crystal & symmetry & method & remark & result \\
\hline
RhIrZn$_{4}$Ge$_{2}$ & P-6m2, No. 187 & r²SCAN & - & elastic constant (C11) 264 GPa; elastic constant (C12) 175 GPa; elastic constant (C13) 52.9 GPa; elastic constant (C33) 246 GPa; elastic constant (C44) 46.1 GPa \\
orthorhombic praseodymium gallate & - & r²SCAN & - & elastic constant (C44) 107 GPa; elastic constant (C55) 78.0 GPa; elastic constant (C66) 111 GPa \\
Y$_{5}$Bi$_{3}$ & Pnma, No. 62 & r2SCAN+rVV10 & - & elastic constant (C44) 32.9 GPa; elastic constant (C55) 36.2 GPa; elastic constant (C66) 27.9 GPa \\
Ca$_{3}$Rh$_{2}$Ge$_{4}$ & C2/m, No. 12 & r²SCAN & - & elastic constant (C46) 1.2 GPa \\
CdZnTe$_{2}$ & Cm, No. 8 & r2SCAN+rVV10 and r2SCAN & - & elastic constant (C46) -1.2 GPa \\
Y$_{4}$CoPd$_{3}$ & Pmm2, No. 25 & r²SCAN & - & elastic constant (C44) 36.9 GPa; elastic constant (C55) 26.2 GPa; elastic constant (C66) 37.5 GPa \\
C$_{4}$H$_{9}$NO & P2$_{1}$/c, No. 14 & r2SCAN+rVV10 & - & elastic constant (C46) 3.9 GPa \\
V$_{6}$Mo$_{5}$Ge & Immm, No. 71 & r²SCAN & - & elastic constant (C44) 75.8 GPa; elastic constant (C55) 103 GPa; elastic constant (C66) 66.5 GPa \\
SrYCuSeS$_{2}$ & Cmcm, No. 63 & r²SCAN & elastically unstable & elastic constant (C44) -16.0 GPa; elastic constant (C55) 33.5 GPa; elastic constant (C66) 41.9 GPa \\
C$_{9}$H$_{21}$Bi & Pc, No. 7 & r2SCAN+rVV10 & - & elastic constant (C11) 15.3 GPa; elastic constant (C12) 5.8 GPa; elastic constant (C13) 7.2 GPa; elastic constant (C22) 15.4 GPa; elastic constant (C23) 6.3 GPa; elastic constant (C33) 14.5 GPa \\
Zn2MnNbO6 & P1 & r2SCAN+U & - & elastic constant (C24) 23.9 GPa; elastic constant (C25) -5.8 GPa; elastic constant (C26) 14.0 GPa; elastic constant (C34) 22.9 GPa; elastic constant (C35) -14.6 GPa; elastic constant (C36) 2.7 GPa \\
CuCoAs$_{2}$O$_{7}$ & P1, No. 1 & r2SCAN+U & - & elastic constant (C45) 4.7 GPa; elastic constant (C46) 0.6 GPa; elastic constant (C56) -4.6 GPa \\